First-principles data

* molybdenite (MoS2) (No. 194), H–H defect pair (H(i)–H(i)): HSE06 (remark: shallow levels aren't counted) most favorable charge state for all E_F from VBM to CBM 0 e
* monoclinic BaIn8Ni2Rh4Sr (No. 10), lattice parameters set to BaSrIr2Rh4In8 values: PBEsol calculated band gap E_g 0.0 eV
* Al2O3 (01-12) (R-3c)/LiB3O5 (100) (Pna21): r²SCAN+rVV10 W_sep 1.40 J/m2, smallest cross-interface atomic separation 1.40 Å, interface dipole potential -0.562 eV
* monoclinic I5MnSrTl (No. 15): r²SCAN+U+rVV10 ΔE_f -1.2 eV atom⁻¹
* cubic K2NbO6Sn (No. 225): rSCAN (remark: doubtful: it includes the strain energy of another functional's geometry) ΔE_f -2.2 eV atom⁻¹
* hexagonal GeNZr2 (No. 194): PET-OMat-S (machine-learned potential) arithmetic mean of the Voigt and Reuss shear moduli 69.42 GPa, Hill Young's modulus E_H 180.7 GPa, c11 219.2 GPa, c12 108.6 GPa, c13 121.5 GPa, c33 227.2 GPa
* tetragonal MnO5Sr3 (No. 123): r²SCAN+U density 5.28 g/cm³, E_hull (compound itself excluded from the hull) 31 meV per atom
* NiRuSe4 (P21/c), at 300 K: r2SCAN κ_L,a 9.3 W/(m K), κ_L,b 11 W/(m K), κ_L along c 11 W/(m K)
* SrGa2O4 (P21/c), interstitial H, in the growth that favours it most: r²SCAN with HSE06 band edges formation energy for E_F in the middle of the band gap 0.21 eV
* tetragonal Mo5Si4Ti (No. 123): HSEsol N(E) within ~0.2 eV of E_F 0.538 states/eV per atom
* AuInSn (Ima2): vdW-DF-C09 minimum optical phonon frequency ω_min at the Γ point (imaginary modes negative) 27.95 1/cm
* orthorhombic Cd3O4Zn (No. 47): AM05 N(E) within ~0.2 eV of E_F 0.117 states/eV per atom
* Ag2GaBS4 (I-4): r2SCAN ε(0) 9
* orthorhombic HfO2 (No. 60), start: r²SCAN, carriers: holes: G0W0@r²SCAN, with spin-orbit coupling where it matters, averaged at 300 K, over all directions average effective mass of holes in one-shot GW 3.10 mₑ
* C49-TiSi2/Si (110), with Al segregation: r2SCAN energy per unit interface area 1.20 J/m2
* orthorhombic AgCd2GaO4 (No. 31): PBEsol atomic volume 15 A^3/atom